Calculated properties

Sr4Bi3F17 [P1] / r²SCAN / nearest neighbours (Bi–F): 2.27 Å / nearest neighbours (Sr–F): 2.45 Å / nearest neighbours (F–F): 2.63 Å
Fe2IrAl3 intermetallic [P4/mmm] / r²SCAN / nearest neighbours (Fe–Al): 2.55 Å / nearest neighbours (Ir–Al): 2.58 Å